Calculated properties

ordered Mg₀.₅Cd₀.₅S (Pna2₁) | DFT-r2SCAN | K/G: 3.19 | longitudinal speed of sound: 4.94 km/s | vt: 2.32 km/s | average sound speed v_avg: 2.62 km/s | TD: 270 K | minimum lattice thermal conductivity κ_min: 0.64 W/(m·K)
SnCuRu₂Sc₄ (R3̄m) | DFT-r2SCAN | D(EF) with spin-orbit interaction: 0.54 per eV per atom